Simulation summary

| Compound | Symmetry | lab value | Method | Result |
|---|---|---|---|---|
| YSeF (yttrium fluoroselenide) | R-3m | - | r²SCAN | density 4.727 g/cm3; average nearest-neighbor distance 2.345 Å; a-axis length 4.688 Å; lattice parameter c 20.69 Å; mean Se-site bond distance (CN = 4) 2.851 Å |
| AgAsSeS | Cc | - | r²SCAN | volume 22.8 Å^3/atom |
| rock-salt MgSe | Fm-3m | MgSe (zinc blende, F-43m): band gap 4.05 eV (300 K) | HSE06@PBE | calculated minimum direct band gap 3.604 eV |
| Ti4CN3 | Pm-3m | - | PBEsol | density of states within about 0.2 eV of the Fermi energy 0.348 states/eV per atom |